Zr2BTe (P63/mmc)
functional: DFT-r2SCAN
unit cell volume: 155.3 Å³
number of formula units Z: 2
volume per atom: 19.41 Å³

HfTe4 (P4/mcc, No. 124)
functional: DFT-r2SCAN
unit cell volume: 323.3 Å³
number of formula units Z: 2
volume per atom: 32.33 Å³